DFT results

- BaRu₂O₆ in P-31m, trigonal: r2SCAN, with faces that a learned potential relaxed and DFT didn't formation energy of a 5 nm nanoparticle from MLIP-relaxed slabs (no DFT relaxation) -1.582 eV/atom